crystal, space group, system, functional, result
Y3AlN, No. 221, -, DFT (r2SCAN), enthalpy of formation -1.1 eV/atom
BaCO3, No. 160, "under biaxial strain of +1% in the (0001) plane, other dimensions fixed", hybrid DFT (HSE06), calculated Eg 6.3 eV
Li4Cr3Sn2V3O16, P1, -, r2SCAN+U, number of electrons in occupied 3d states per Cr atom 4.1; occupied Cr 3d band center relative to the valence band maximum -2.84 eV; number of electrons in occupied 5s states per Sn atom 0.7; occupied Sn 5s band center relative to the valence band maximum -7.68 eV; number of electrons in occupied 5p states per Sn atom 0.9; occupied Sn 5p band center relative to the valence band maximum -5.45 eV
Y2Pd3PtAl4, No. 115, -, DFT (r2SCAN), bulk modulus K 118 GPa